Simulation summary

formula & space group & method & magnetic moment per atom [μ_B/atom] & lab value \\
\hline
Fe5Ni3 & Cmmm & DFT (r2SCAN) & 2.06 & Fe0.625Ni0.375 (alloy): saturation moment per atom = 1.914 μB (2 K, mean moment, mainly fcc) \\
Ag2Al2TeSe3 & C2 & r2SCAN+rVV10 & 0.00 & - \\